Formula & Symmetry & Case & Method & Remark & Result \\
\hline
La$_{2}$ZnO$_{4}$ & Pnma, No. 62 & evaluated at temperature T = 600 K & DFT-r2SCAN & - & κ$_{L}$,a 2.1 W/m·K; b-axis lattice thermal conductivity 2.3 W/m·K; lattice thermal conductivity κ$_{l}$ in the c direction 1.5 W/m·K \\
bismuth chromite & C2/c, No. 15 & evaluated at temperature T = 600 K & r2SCAN+U & - & κ$_{L}$,a 2.0 W/m·K; b-axis lattice thermal conductivity 2.0 W/m·K; lattice thermal conductivity κ$_{l}$ in the c direction 1.8 W/m·K \\
BaCaZnBi$_{2}$ & Cmc2$_{1}$, No. 36 & evaluated at temperature T = 300 K & r2SCAN+rVV10 & - & κ$_{L}$,a 2.0 W/m·K; b-axis lattice thermal conductivity 1.4 W/m·K; lattice thermal conductivity κ$_{l}$ in the c direction 1.2 W/m·K \\
Eu(SeO$_{3}$)Cl & Pnma, No. 62 & evaluated at temperature T = 300 K & DFT-r2SCAN & - & κ$_{L}$ 1.2 W/m·K; isotopically pure lattice thermal conductivity 1.2 W/m·K; κ$_{lat}$ (grain size 100 nm) 1.0 W/m·K; lattice heat diffusivity 0.67 mm²/s; heat capacity at constant volume (C$_{v}$) 1.76 MJ/(m³ K); specific-heat-weighted anharmonic phonon linewidth in percent of frequency 6.0 \\
SnGeVO$_{6}$ & P4$_{2}$nm, No. 102 & evaluated at temperature T = 300 K & r2SCAN+U & - & κ$_{L}$ 16 W/m·K; isotopically pure lattice thermal conductivity 16 W/m·K; κ$_{lat}$ (grain size 100 nm) 9.5 W/m·K; lattice heat diffusivity 5.6 mm²/s; heat capacity at constant volume (C$_{v}$) 2.86 MJ/(m³ K); specific-heat-weighted anharmonic phonon linewidth in percent of frequency 1.3 \\
NiMnTeS & R3m & at 300 K & r2SCAN+rVV10 & metallic, and in good metals electrons carry most of the heat; the lattice part leaves out scattering by electrons, so may be too high & κ$_{L}$,a 4.6 W/m·K; b-axis lattice thermal conductivity 4.6 W/m·K; lattice thermal conductivity κ$_{l}$ in the c direction 1.2 W/m·K \\
Ca3SnH2 & Cmcm & at 300 K & DFT-r2SCAN & - & κ$_{L}$,a 2.1 W/m·K; b-axis lattice thermal conductivity 1.8 W/m·K; lattice thermal conductivity κ$_{l}$ in the c direction 3.3 W/m·K \\
Ba$_{3}$Ag$_{2}$S$_{4}$ & C2/m, No. 12 & evaluated at temperature T = 300 K & r2SCAN+rVV10 & - & κ$_{L}$ 1.0 W/m·K; isotopically pure lattice thermal conductivity 1.0 W/m·K; κ$_{lat}$ (grain size 100 nm) 0.84 W/m·K; lattice heat diffusivity 0.67 mm²/s; heat capacity at constant volume (C$_{v}$) 1.52 MJ/(m³ K); specific-heat-weighted anharmonic phonon linewidth in percent of frequency 6.6 \\